Simulation summary

crystal  space group  method  remark  result
Ti10TaW2MoN14  P1  r2SCAN  -  net magnetic moment 0.00 μB per formula unit
cubic Zr6AlGe  F4132  r2SCAN  -  total magnetic moment per formula unit 1.34 μB
Y2ZnTe4  Fd-3m  HSE06+D3  -  total magnetic moment 0.00 μB/formula unit
CsScMnI6  P312  B1WC  another spin order may be lower  total magnetic moment per formula unit 5.00 Bohr magnetons
tetragonal K2GaF5  P4/mmm  r²SCAN+rVV10  -  total spin moment per formula unit 0.00 μB
orthorhombic Fe3Co3Pt2  Fmmm  N12  another spin order may be lower  net magnetic moment 13.26 μB per formula unit
stibnite Sb2S3  Pnma  r²SCAN+rVV10  -  total spin moment 0.00 μB/formula unit
RbNi14Cu7Zn5Te2  P4mm  r2SCAN  -  net magnetic moment 0.00 μB/formula unit
cubic Pt2Pb  Fd-3m  r2SCAN  -  total magnetic moment 0.00 μB per formula unit
tetragonal FeAl2Te4  I-4  r2SCAN  -  magnetic moment per formula unit 0.00 μB
CuAsO4  C2/c  r²SCAN+rVV10  -  magnetic moment per formula unit 0.00 μB
Fe2Co3Sn  P-3m1  PBEsol  -  total spin moment 10.00 μB per formula unit
rhombohedral InUI6  R-3  r²SCAN+U  -  magnetic moment per formula unit 0.00 μB
Fe2P2O7  P21/c  MS1  other calculations of this phase find no net moment  total magnetic moment 8.00 μB per formula unit
tetragonal PbTiO3  P4mm  vdW-DF-cx  -  total magnetic moment 0.00 μB per formula unit
cubic FeIr2Be  Fm-3m  r2SCAN  -  magnetic moment 4.14 μB/formula unit